formula; space group; theory; result
RuNbO4; I41md; r2SCAN meta-GGA; "volume of the conventional unit cell (24 atoms) 268.3 Å³; volume per atom 11.18 Å³"
ScZn3GaSe6; R3m; MACE-MPA-0 (machine-learned potential); "volume of the unit cell (hexagonal axes) 831.5 Å³; number of atoms in the cell 33; volume per atom 25.20 Å³"
K3Mn2O8; R-3m; r2SCAN meta-GGA; volume of the unit cell (hexagonal axes, 39 atoms) 599.4 Å³
RbOs2P2; I4/mmm; r2SCAN meta-GGA; cell volume V (Z = 2) 214.1 Å³
ScInSeTe2; R-3m; rev-vdW-DF2; "conventional cell volume (hexagonal axes) 848.7 Å³; number of atoms in the cell 30"
sodium metathioantimonite; P1; HSE06 hybrid DFT; "unit cell volume 605.0 Å³; number of atoms in the cell 24"
HfNb3O8; R-3m; r2SCAN meta-GGA; "cell volume V (hexagonal axes) 373.0 Å³; number of formula units Z 3"
PtIn2SnO6; R3; r2SCAN meta-GGA; volume of the conventional unit cell (hexagonal axes, Z = 3) 383.2 Å³
WPb2; P6_222; PET-OMAD-S (machine-learned potential); cell volume V (Z = 3) 195.6 Å³
LiTlPuCl6; P-31c; r2SCAN+U; "volume of the unit cell (18 atoms) 550.3 Å³; volume per atom 30.57 Å³"
Fe2CoPt; P4/mmm; r2SCAN meta-GGA; "cell volume 50.72 Å³; number of atoms in the cell 4"
In4AlAs5; I-4m2; PBE+D3; "cell volume 558.2 Å³; number of atoms in the cell 20"
SnSi5; P3m1; r2SCAN meta-GGA; unit-cell volume (6 atoms) 133.9 Å³
Sc6AgTe2; P-62m; DFT (PBEsol); unit-cell volume (Z = 1) 196.5 Å³
niobium(IV) selenide; P6_3/mmc; PBE+D3(BJ); volume of the unit cell (6 atoms) 127.0 Å³
boron trisulfide; R3; r2SCAN meta-GGA; "unit cell volume (hexagonal axes) 3967 Å³; number of formula units Z 15"
Zn3CdS2Se2; Pm; Stillinger-Weber (force field); "unit cell volume 180.1 Å³; number of formula units Z 1"
LaAuO; P4/nmm; HSE06 hybrid DFT; "unit cell volume 124.9 Å³; number of formula units Z 2"
KNiO; Fmmm; r2SCAN meta-GGA; volume of the unit cell (Z = 16) 920.6 Å³
KSe4S4; I-4; r2SCAN+D4; "unit-cell volume 553.4 Å³; number of formula units Z 2"
Mg2ZnSe2S; Cmc2_1; r2SCAN meta-GGA; "cell volume V 571.0 Å³; number of atoms in the cell 24"
Sr2BaAl; P4mm; r2SCAN meta-GGA; "volume of the conventional unit cell (Z = 1) 182.5 Å³; volume per atom 45.61 Å³"
SrCaNb2N2O4; I4mm; AM05; "conventional cell volume 273.9 Å³; number of atoms in the cell 20"
Sr3Fe2O6; R-3c; r2SCAN+U; "volume of the conventional unit cell (hexagonal axes) 882.4 Å³; number of atoms in the cell 66"